NiFrBr$_{3}$ [P6$_{3}$/mmc] by r2SCAN+U+rVV10 → Bader partial charge averaged over Fr sites 0.87 e, Bader partial charge averaged over Ni sites 1.02 e, Bader partial charge averaged over Br sites -0.63 e
PdMgBa [Pnma] by DFT (r2SCAN) → Bader partial charge averaged over Ba sites 1.09 e, Bader partial charge averaged over Mg sites 1.14 e, Bader partial charge averaged over Pd sites -2.23 e